| Compound | Symmetry | Theory | μe (AMSET, 600 K) [cm²/(V s)] | AMSET power factor at 600 K and optimal electron doping [μW/(cm K²)] | AMSET-predicted Seebeck coefficient α at 600 K for 10¹⁹ cm⁻³ electron doping [uV/K] | Peak dimensionless figure of merit for electron carriers at 600 K with an assumed phonon thermal conductivity κph | AMSET-calculated n-type mobility at 600 K along the axis with the second-highest mobility [cm²/(V s)] | Electron POP scattering rate at 600 K (undoped crystal) [per ps] |
|---|---|---|---|---|---|---|---|---|
| SrBi2Te4 | R-3m | AMSET without the carriers' screening of phonons (r2SCAN's bands fitted to HSE06's, with spin-orbit coupling) | 44 | 3.2 | -213 | 0.16 | 63 | 141.0 |